{"formula": "MnTiWO6", "sg": "P-31c", "xc": "r²SCAN+U", "bulk modulus [GPa]": 133}
{"formula": "Mn2SiB2", "sg": "No. 65", "xc": "r²SCAN", "bulk modulus [GPa]": 176}
{"formula": "copper ultraphosphate", "sg": "No. 2", "xc": "r²SCAN and HSE06", "static relative permittivity": 5.3}
{"formula": "GdCuSnSe2S", "sg": "No. 63", "xc": "r²SCAN", "computed Eg^dir [eV]": 1.63, "computed band gap with SOC [eV]": 1.33}